Calculated properties

Crystal & Space group & Theory & Result \\
\hline
orthorhombic VSe2 & Pbca & MACE-MPA-0 (machine-learned potential) & cell volume 460.8 Å³; number of atoms in the cell 24 \\
orthorhombic AuPdLa2 & Amm2 & r²SCAN & unit cell volume 214.0 Å³; number of formula units Z 2 \\